DFT results

compound  symmetry  functional  energy spacing of the two uppermost valence bands [eV]
C10H8N2O  P-1, No. 2  r2SCAN+rVV10  0.23
Bi3AsS6  Cmc21, No. 36  r2SCAN+rVV10  0.08